Calculated properties

crystal & space group & method & result \\
\hline
HfNbMoAu & P4/nmm & a learned potential, on a structure that the potential relaxed and DFT didn't & equilibrium volume V0 from ML force field relaxation only (no DFT relaxation) 17.69 A^3/atom; ΔEf with both energy and relaxation from an ML potential instead of DFT -0.247 eV per atom; MLP-predicted formation energy with respect to competing phases for a structure relaxed by the MLP only, without DFT 93 meV/atom \\
Ag2KAsSe3S & #8 & r2SCAN+rVV10 & EFG Vzz (K) 1.00 ×10²¹ V/m²; quadrupole asymmetry parameter for potassium 0.13; size of the K NMR quadrupolar coupling CQ 1.46 MHz; highest K NQR frequency 0.731 MHz; EFG Vzz (Ag) 8.72 ×10²¹ V/m²; quadrupole asymmetry parameter for silver 0.16 \\
CoK4O4 & #137 & r2SCAN+U & EFG Vzz (K) 1.96 ×10²¹ V/m²; quadrupole asymmetry parameter for potassium 0.84; size of the K NMR quadrupolar coupling CQ 2.86 MHz; highest K NQR frequency 1.59 MHz; EFG Vzz (Co) -0.096 ×10²¹ V/m²; quadrupole asymmetry parameter for cobalt 0.00 \\
Pt4PdV3 & #47 & r2SCAN meta-GGA & calculated band-gap energy 0.0 eV \\